With r²SCAN+U, we obtain for Li4GdUO6 (C2) a nearest neighbours (Li–O) of 2.12 Å, a nearest neighbours (U–O) of 2.12 Å and a nearest neighbours (Gd–O) of 2.28 Å. Calculations on Ga2Pt7Co3 (#164) with r2SCAN meta-GGA yield a density of 16.27 g/cm³, an energy above competing phases of 135 meV/atom, a cohesive energy of 5.17 eV/atom and a states at Fermi level of 0.63 per eV per atom. With r2SCAN meta-GGA, we obtain for LaBiSnO6 (P-31c) (at 300 K) a lattice thermal conductivity (a) of 6.8 W/(m K), a lattice thermal conductivity (b) of 6.8 W/(m K) and a lattice thermal conductivity (c) of 5.0 W/(m K). With r²SCAN shifted to the HSE06 gap + spin-orbit coupling, we obtain for HgBiKBr6 (#149) an onset of direct absorption at 1 per μm of 3.34 eV, a calculated onset above band gap of 0.15 eV, an onset of direct absorption at 10 per μm of 3.51 eV, a direct absorption at 589 nm of 0.00 per μm and an efficiency of an ideal solar cell 0.5 μm thick by direct absorption of 1.9 %.